Computed values

| formula | symmetry | functional | result |
|---|---|---|---|
| CCo₂GeTb₂ | Immm | r2SCAN, harmonic | upper limit of the r2SCAN phonon spectrum 946 cm⁻¹; softest cell-doubling zone-boundary phonon in r2SCAN (imaginary frequencies given as negative) 24 cm⁻¹; upper edge divided by lower edge of the lowest-frequency gap in the r2SCAN phonon spectrum (set to 1 without a gap) 1.03; r2SCAN rms vibrational amplitude of Ge per Cartesian direction at 0 K 0.0431 Å; average vibrational frequency of Ge (r2SCAN) 162 cm⁻¹; mean force constant of Ge (r2SCAN) 143 N/m |
| In₆O₁₂W | R3̄ | r2SCAN, harmonic | upper limit of the r2SCAN phonon spectrum 822 cm⁻¹; softest cell-doubling zone-boundary phonon in r2SCAN (imaginary frequencies given as negative) 52 cm⁻¹; upper edge divided by lower edge of the lowest-frequency gap in the r2SCAN phonon spectrum (set to 1 without a gap) 1.16; volumetric lattice heat capacity CV/V at 298 K from r2SCAN harmonic phonons 2.637 MJ/(m³·K) |